Simulation summary

- RaHgPo2 [I4/mcm]: r2SCAN+rVV10 formation energy -0.89 eV per atom
- AlBNAs [R3m]: SCAN (remark: doubtful: it includes the strain energy of another functional's geometry) formation energy -0.71 eV per atom
- RuCo [R-3m]: r2SCAN meta-GGA (remark: doubtful: it includes the strain energy of another functional's geometry) formation energy 0.26 eV per atom
- Fe2InCrSe6 [P21/m]: r2SCAN meta-GGA formation energy -0.51 eV per atom
- ordered Hg0.5Zn0.5Se [P3m1]: DFT (PBEsol) formation energy -0.40 eV per atom
- AlTc2Sc [Fm-3m]: r2SCAN meta-GGA formation energy -0.15 eV per atom
- AlCu2Mo [F-43m]: r2SCAN meta-GGA (remark: doubtful: it includes the strain energy of another functional's geometry) formation energy 0.16 eV per atom
- NbTlS2 [P-6m2]: r2SCAN+rVV10 formation energy -1.07 eV per atom
- BeKH3 [I4/mmm]: r2SCAN meta-GGA formation energy -0.28 eV per atom
- La3TeS2Br3 [P21/m]: r2SCAN+D4 formation energy -2.31 eV per atom
- Ga2BP3 [P3m1]: DFT (PBE) formation energy -0.17 eV per atom
- YAuGe [P63mc]: r2SCAN meta-GGA formation energy -0.94 eV per atom